First-principles data

Q: What does r2SCANh give for TiOCl [Pmmn, No. 59]?
A: The unit-cell volume is 106.0 Å³, the number of atoms in the cell is 6 and the volume per atom is 17.67 Å³.

Task: estimate the DFT-PBEsol result for CsCl-type MgPd [Pm-3m].
Answer: unit cell volume (Z = 1) 30.99 Å³

Task: estimate the SevenNet-l3i5 (machine-learned potential) result for Sr2NbSbO7 [Cm].
Answer: unit cell volume 639.4 Å³, number of atoms in the cell 44 and volume per atom 14.53 Å³

Task: estimate the DFT-r2SCAN result for Pt2GeSb [Pmmn, No. 59].
Answer: conventional cell volume 152.2 Å³ and number of atoms in the cell 8